[r²SCAN] NpCeNa2N4 in P2/m: conventional cell volume (8 atoms) = 119.8 Å³
[MACE-MPA-0 (machine-learned potential)] CsCl-type thallium(I) iodide in Pm-3m: volume of the unit cell (2 atoms) = 79.15 Å³
[r2SCAN+D3(BJ)] Al2NbHf3 in P-3m1: volume of the unit cell = 112.6 Å³, number of formula units Z = 1, volume per atom = 18.77 Å³
[r2SCAN+rVV10] Cd2CuI5 in P21/m: cell volume V = 544.6 Å³, number of atoms in the cell = 16
[SevenNet-0 (machine-learned potential)] Y3Pt2In3 in P-62m: unit cell volume = 189.7 Å³, number of formula units Z = 1
[r²SCAN] TiTaMo in I4mm: unit-cell volume = 100.3 Å³, number of atoms in the cell = 6
[r²SCAN] Pb2SiO3(TeO3) in Pmc21: cell volume V = 365.0 Å³, number of formula units Z = 2
[r2SCAN+rVV10] Sc2BeTe4 in Pnma: cell volume = 788.5 Å³, number of formula units Z = 4, volume per atom = 28.16 Å³
[SevenNet-0 (machine-learned potential)] CaScSb in I4/mmm: cell volume = 326.9 Å³, number of formula units Z = 4, volume per atom = 27.24 Å³
[r²SCAN] Zr6ScN8 in Fm-3m: conventional cell volume = 748.2 Å³, number of formula units Z = 4
[GGA-PBE] Al3NPAs in P3m1: volume of the unit cell (6 atoms) = 108.2 Å³
[r²SCAN] BeZn3S4 in I-42m: unit cell volume = 290.4 Å³, number of formula units Z = 2, volume per atom = 18.15 Å³
[SevenNet-l3i5 (machine-learned potential)] HfTi3NbN5 in R3m: unit-cell volume (hexagonal axes, 30 atoms) = 309.6 Å³, volume per atom = 10.32 Å³
[WC] NiScLiGe in F-43m: volume of the unit cell (16 atoms) = 216.7 Å³
[optB88-vdW] YRhAuAg in Pmmm: cell volume (Z = 1) = 74.27 Å³, volume per atom = 18.57 Å³
[GGA-PBEsol] ZrHfSe4 in P-4m2: conventional cell volume = 139.9 Å³, number of formula units Z = 1